rhombohedral NiPdB2O6 (space group R-3, no. 148) by r2SCAN+U -> B quadrupolar coupling magnitude 2.66 MHz, highest NQR transition frequency for B 1.33 MHz, Vzz(O) -11.3 ×10²¹ V/m², ηQ(O) 0.80, O quadrupolar coupling magnitude 7.02 MHz, highest NQR transition frequency for O 1.92 MHz